r2SCAN gives Rh₂LaCa₃ in C2/m an interband contribution to ε2 at 3 eV of 11 and an interband contribution to ε2 at 5 eV of 4.3.
r2SCAN gives Sr6AgIn5 in Cmmm an interband contribution to ε2 at 0.5 eV of 60, an interband contribution to ε2 at 0.75 eV of 28, an interband contribution to ε2 at 1 eV of 22, an interband contribution to ε2 at 1.25 eV of 16, an interband contribution to ε2 at 1.5 eV of 15 and an interband contribution to ε2 at 2 eV of 12.
r2SCAN+rVV10 predicts that Ca2IrZn in R3m has an interband contribution to ε2 at 3 eV of 6.0 and an interband contribution to ε2 at 5 eV of 2.7.
r2SCAN gives AgCu₄La₅ in P4/mmm an interband contribution to ε2 at 3 eV of 8.5 and an interband contribution to ε2 at 5 eV of 7.1.
r2SCAN predicts that BaSrCa2Rh in P4/mmm has an interband contribution to ε2 at 0.5 eV of 51, an interband contribution to ε2 at 0.75 eV of 31, an interband contribution to ε2 at 1 eV of 21, an interband contribution to ε2 at 1.25 eV of 17, an interband contribution to ε2 at 1.5 eV of 15 and an interband contribution to ε2 at 2 eV of 11.
r2SCAN predicts that InPt₂Gd in P6₃/mmc has an interband contribution to ε2 at 0.5 eV of 84, an interband contribution to ε2 at 0.75 eV of 48, an interband contribution to ε2 at 1 eV of 28, an interband contribution to ε2 at 1.25 eV of 23, an interband contribution to ε2 at 1.5 eV of 17 and an interband contribution to ε2 at 2 eV of 11.
r2SCAN gives AuRh₂Ta in Pmmn an interband contribution to ε2 at 3 eV of 24 and an interband contribution to ε2 at 5 eV of 11.
r2SCAN+rVV10 gives SnAg₂SbS₄ in Pmn2₁ an interband contribution to ε2 at 3 eV of 11 and an interband contribution to ε2 at 5 eV of 10.
r2SCAN predicts that Zn₁₁PtMg in C2/m has an interband contribution to ε2 at 0.5 eV of 105, an interband contribution to ε2 at 0.75 eV of 86, an interband contribution to ε2 at 1 eV of 68, an interband contribution to ε2 at 1.25 eV of 49, an interband contribution to ε2 at 1.5 eV of 37 and an interband contribution to ε2 at 2 eV of 26.
r2SCAN predicts that Au₃Rh₂Ca₈ in Cmmm has an interband contribution to ε2 at 0.5 eV of 45, an interband contribution to ε2 at 0.75 eV of 41, an interband contribution to ε2 at 1 eV of 39, an interband contribution to ε2 at 1.25 eV of 31, an interband contribution to ε2 at 1.5 eV of 24 and an interband contribution to ε2 at 2 eV of 12.
r2SCAN predicts that Ga₄Au₃PdY₂ in P4̄m2 has an interband contribution to ε2 at 3 eV of 10 and an interband contribution to ε2 at 5 eV of 6.4.
r2SCAN predicts that Ga₃RhLa₂ in Cm has an interband contribution to ε2 at 0.5 eV of 77, an interband contribution to ε2 at 0.75 eV of 59, an interband contribution to ε2 at 1 eV of 39, an interband contribution to ε2 at 1.25 eV of 32, an interband contribution to ε2 at 1.5 eV of 27 and an interband contribution to ε2 at 2 eV of 19.
r2SCAN predicts that Ga₅Ag₃ in Pmm2 has an interband contribution to ε2 at 0.5 eV of 219, an interband contribution to ε2 at 0.75 eV of 111, an interband contribution to ε2 at 1 eV of 65, an interband contribution to ε2 at 1.25 eV of 49, an interband contribution to ε2 at 1.5 eV of 38 and an interband contribution to ε2 at 2 eV of 17.
r2SCAN predicts that Mo₄Nb₃Ta₂ in P3̄m1 has an interband contribution to ε2 at 3 eV of 21 and an interband contribution to ε2 at 5 eV of 20.
r2SCAN gives Pt₂Y₅As in I4/mcm an interband contribution to ε2 at 3 eV of 9.7 and an interband contribution to ε2 at 5 eV of 8.7.
r2SCAN predicts that AgPd₂Sr₂ in Immm has an interband contribution to ε2 at 0.5 eV of 19, an interband contribution to ε2 at 0.75 eV of 25, an interband contribution to ε2 at 1 eV of 26, an interband contribution to ε2 at 1.25 eV of 14, an interband contribution to ε2 at 1.5 eV of 13 and an interband contribution to ε2 at 2 eV of 9.5.
r2SCAN gives Ga₂NiPr in Cmmm an interband contribution to ε2 at 3 eV of 9.4 and an interband contribution to ε2 at 5 eV of 9.9.
r2SCAN predicts that Pt₈Y₂P in Amm2 has an interband contribution to ε2 at 3 eV of 13 and an interband contribution to ε2 at 5 eV of 6.8.
r2SCAN+rVV10 predicts that PdSb₄ in P2₁/c has an interband contribution to ε2 at 3 eV of 20 and an interband contribution to ε2 at 5 eV of 6.8.
r2SCAN gives GaRhNiTi in F4̄3m an interband contribution to ε2 at 0.5 eV of 138, an interband contribution to ε2 at 0.75 eV of 61, an interband contribution to ε2 at 1 eV of 28, an interband contribution to ε2 at 1.25 eV of 14, an interband contribution to ε2 at 1.5 eV of 17 and an interband contribution to ε2 at 2 eV of 21.
r2SCAN+rVV10 gives Hf₄SrSe₈ in R3̄m an interband contribution to ε2 at 0.5 eV of 3.8, an interband contribution to ε2 at 0.75 eV of 0.64, an interband contribution to ε2 at 1 eV of 0.21, an interband contribution to ε2 at 1.25 eV of 0.08, an interband contribution to ε2 at 1.5 eV of 0.04 and an interband contribution to ε2 at 2 eV of 0.48.
r2SCAN predicts that V4Si2CN in P-3m1 has an interband contribution to ε2 at 3 eV of 14 and an interband contribution to ε2 at 5 eV of 13.
r2SCAN gives Ba2Mg4SnGe3 in P-4m2 an interband contribution to ε2 at 3 eV of 20 and an interband contribution to ε2 at 5 eV of 5.8.
r2SCAN predicts that CuGdSi in P6₃/mmc has an interband contribution to ε2 at 0.5 eV of 25, an interband contribution to ε2 at 0.75 eV of 26, an interband contribution to ε2 at 1 eV of 26, an interband contribution to ε2 at 1.25 eV of 39, an interband contribution to ε2 at 1.5 eV of 27 and an interband contribution to ε2 at 2 eV of 9.0.